BiO2 [#15], V(Bi), on the 4e position, fractional coordinates 0, 0.23, 0.25; r2SCAN with HSE06 band edges (remark: further charges may be stable); (3+/2+) defect level above the top of the valence band: 0.96 eV; (3+/2+) defect level below the bottom of the conduction band: 1.39 eV; (2+/+) defect level above the top of the valence band: 1.35 eV; (2+/+) defect level below the bottom of the conduction band: 0.99 eV; (+/3−) defect level above the top of the valence band: 1.42 eV; (+/3−) defect level below the bottom of the conduction band: 0.93 eV
PdTi4Si [#124]; DFT-r2SCAN; ρλ along the worst axis: 32.6 ×10⁻¹⁶ Ω m²